First-principles data

With r²SCAN, we obtain for O₁₂P₄Sn (No. 60) an electron mass (along a) of 0.66 m_e, an electron mass (along c) of 0.76 m_e and an electron mass (along b) of 1.2 m_e. Calculations on phenakite-type BeF₄Li₂ with r²SCAN yield an electron mass (in the ab plane) of 0.77 m_e and an electron mass (along c) of 0.76 m_e. With r²SCAN, we obtain for ClLuO₄W (No. 12) an electron mass (at 6° from [10−1]) of 1.2 m_e, an electron mass (along b) of 1.3 m_e and an electron mass (at 22° from the normal to the ab plane) of 2.1 m_e. With r2SCAN+U, we obtain for Li₄NbNiO₆ (No. 5) an electron mass (along b) of 2.9 m_e, an electron mass (at 6° from the normal to the ab plane) of 3.7 m_e and an electron mass (at 6° from a) of 10 m_e. With r2SCAN+rVV10, we obtain for SeTe (No. 19) an electron mass (along c) of 0.23 m_e, an electron mass (along a) of 0.94 m_e and an electron mass (along b) of 10 m_e. Calculations on Rb₃ScSe₆Y₂ (No. 12) with r2SCAN+rVV10 yield an electron mass (along b) of 0.55 m_e, an electron mass (at 4° from a) of 0.57 m_e and an electron mass (at 4° from the normal to the ab plane) of 0.86 m_e. With r²SCAN, we obtain for O₄SbY (No. 14) an electron mass (along b) of 0.48 m_e, an electron mass (at 2° from the normal to the ab plane) of 0.56 m_e and an electron mass (at 2° from a) of 0.67 m_e. With r2SCAN+rVV10, we obtain for C17H17N3O2S (P21) an electron mass (along b) of 9.7 m_e and an electron mass (at 15° from [101]) of 27 m_e. Calculations on CCl₂Co₂O₃ (No. 11) with r2SCAN+U+rVV10 yield an electron mass (along b) of 14 m_e. With r2SCAN+rVV10, we obtain for (C₄H₁₀N₂)(C₆H₆O₂) (No. 2) an electron mass (at 5° from a) of 1.1 m_e, an electron mass (at 14° from [011]) of 8.4 m_e and an electron mass (at 15° from [1−11]) of 48 m_e. Calculations on O₆RuSbSr₂ (No. 14) with r²SCAN yield an electron mass (at 10° from c) of 2.9 m_e, an electron mass (along b) of 9.7 m_e and an electron mass (at 10° from the normal to the bc plane) of 10 m_e. With r²SCAN, we obtain for InO₄Pu (No. 65) an electron mass (along c) of 5.1 m_e, an electron mass (along b) of 18 m_e and an electron mass (along a) of 18 m_e. With r2SCAN+rVV10, we obtain for MnRb₂S₂ (No. 72) an electron mass (along a) of 0.39 m_e, an electron mass (along c) of 0.43 m_e and an electron mass (along b) of 0.44 m_e. Calculations on C₁₄H₈F₆N₂ (No. 14) with r2SCAN+rVV10 yield an electron mass (along a) of 7.5 m_e. With r2SCAN+rVV10, we obtain for C₂₁H₁₄N₂O₃ (No. 4) an electron mass (along b) of 15 m_e and an electron mass (along a) of 16 m_e. With r²SCAN, we obtain for chalcopyrite BeN₂Si an electron mass (in the ab plane) of 0.31 m_e and an electron mass (along c) of 0.54 m_e.